compound, space group, system, method, bulk elastic modulus [GPa], measured
orthorhombic NiCu5Au6, "Immm, No. 71", -, r2SCAN meta-GGA, 162, -
Cs2LuAgBr6, Fm-3m, -, MACE-MPA-0 (machine-learned potential), 21, -
orthorhombic CaCo5Zn7, "Imm2, No. 44", -, r2SCAN meta-GGA, 112, -
LiEu2Mg, P4/mmm, -, r2SCAN+rVV10, 19, -
orthorhombic TlTaSe3, "Pnma, No. 62", -, r2SCAN+rVV10, 36, -
cubic TiPdNiGa, "F-43m, No. 216", -, r2SCAN meta-GGA, 177, -
Mg7Si4O14(OH)2, C2, -, "PET-OMat, Reuss's bound at 300 K, on a structure that the potential relaxed and DFT didn't", 120, "Mg1.75SiH0.5O4 (alloy, wadsleyite, Imma): bulk modulus 153 GPa (single crystal, hydrous; K0' fixed at 4, single-crystal X-ray diffraction)"
L12 Pd3Sn, "Pm-3m, No. 221", -, r2SCAN meta-GGA, 167, -
hexagonal SiC, "P6_3mc, No. 186", -, r2SCAN meta-GGA, 221, SiC (phase not stated): bulk modulus 224 GPa
trigonal VCrN, "P31m, No. 157", 1/1 superlattice, PET-OMat-S (machine-learned potential), 262, -
hexagonal Y3Mg3AgGa2, "P-62m, No. 189", -, r2SCAN meta-GGA, 65, -
triclinic Sr2BiV3O11, "P-1, No. 2", -, r2SCAN meta-GGA, 70, -